Compound  Symmetry  Theory  Result
wurtzite beryllium monosulfide  -  DFT (PBEsol)  volume of the unit cell (4 atoms) 56.79 Å³
Li₂La₈Si₆O₂₄(O₂)  P3̄  DFT (r2SCAN)  volume of the unit cell 563.6 Å³; number of atoms in the cell 42; volume per atom 13.42 Å³
Mo₆Ge₂P  P6̄2m  DFT (r2SCAN)  volume of the unit cell (9 atoms) 133.2 Å³; volume per atom 14.80 Å³
ZnSnF6  Fm-3m  MS1  volume of the unit cell (Z = 4) 514.7 Å³
paraelectric SbSI  Pnma  vdW-DF-cx  volume of the unit cell (12 atoms) 346.1 Å³
cubic lanthanum iron oxide  Pm3̄m  DFT (r2SCAN)  volume of the unit cell (5 atoms) 58.98 Å³
Na₂TiTeO₆  R3̄  DFT (r2SCAN)  volume of the unit cell (hexagonal axes) 329.7 Å³; number of formula units Z 3
ZnAgAl₂  P4/mmm  DFT (r2SCAN)  volume of the unit cell 64.04 Å³; number of atoms in the cell 4
Ru₂ZnGe  Fm3̄m  DFT (r2SCAN)  volume of the unit cell (16 atoms) 213.4 Å³; volume per atom 13.34 Å³
LaLuBiO₂  P4/mmm  r²SCAN+rVV10  volume of the unit cell 209.1 Å³; number of formula units Z 2; volume per atom 20.91 Å³
niobium diphosphide  C2/m  HISS+SOC  volume of the unit cell (12 atoms) 187.4 Å³
YRhF6  R-3  SevenNet-0 (machine-learned potential)  volume of the unit cell (hexagonal axes) 374.1 Å³; number of atoms in the cell 24
MnTaO3F  P21  r²SCAN+U  volume of the unit cell 146.9 Å³; number of formula units Z 2
Ag2CuNbTe4  P-42m  DFT (r2SCAN)  volume of the unit cell (8 atoms) 246.2 Å³; volume per atom 30.78 Å³
TaSi₄C₅  P3m1  PET-OMat-S (machine-learned potential)  volume of the unit cell (10 atoms) 112.4 Å³
face-centered cubic gold  -  revPBE  volume of the unit cell 73.27 Å³; number of atoms in the cell 4; volume per atom 18.32 Å³
Mg₂ZrGeO₆  R3  DFT (PBE)  volume of the unit cell (hexagonal axes, Z = 3) 325.5 Å³
In₂Al₂SbAs₃  P3m1  MACE-MPA-0 (machine-learned potential)  volume of the unit cell 224.6 Å³; number of atoms in the cell 8
K₂Cu₂STe  Amm2  hybrid DFT (HSE06)  volume of the unit cell (12 atoms) 387.8 Å³; volume per atom 32.31 Å³
15R-carborundum  -  DFT (LDA)  volume of the unit cell (hexagonal axes) 307.5 Å³; number of formula units Z 15; volume per atom 10.25 Å³
Nb₅Ag₂  I4/mmm  DFT (PBEsol)  volume of the unit cell 242.4 Å³; number of formula units Z 2; volume per atom 17.31 Å³
SrAgCoF₆  Cc  PBE+U  volume of the unit cell (Z = 4) 576.7 Å³; volume per atom 16.02 Å³
MgZnO2  P3m1  rigid-ion Morse (force field)  volume of the unit cell 47.37 Å³; number of atoms in the cell 4
La₂ZnGe₃  P6/mmm  DFT (r2SCAN)  volume of the unit cell 278.4 Å³; number of formula units Z 2
CaPb₂Te₃  P3̄m1  SCAN+rVV10  volume of the unit cell 201.4 Å³; number of atoms in the cell 6; volume per atom 33.56 Å³
Cd2HgZnS4  R3m  PET-MAD-S 1.6 (machine-learned potential)  volume of the unit cell (hexagonal axes) 576.9 Å³; number of formula units Z 3; volume per atom 24.04 Å³
Mg4SSe2Te  Aem2  hybrid DFT (HSE06)  volume of the unit cell 861.8 Å³; number of formula units Z 4
Sr₄Zr₃O₁₀  Fmm2  DFT (r2SCAN)  volume of the unit cell 1005 Å³; number of formula units Z 4
InGaAsP  P-4m2  hybrid DFT (HSE06)  volume of the unit cell 194.0 Å³; number of formula units Z 2
Pd2PtAg  P4/mmm  EAM (force field)  volume of the unit cell (4 atoms) 60.84 Å³; volume per atom 15.21 Å³
TiSi2-type titanium digermanide  -  PET-OMat-S (machine-learned potential)  volume of the unit cell (24 atoms) 388.6 Å³; volume per atom 16.19 Å³
La₆In₂O  Fm3̄m  r²SCAN+rVV10  volume of the unit cell (36 atoms) 1059 Å³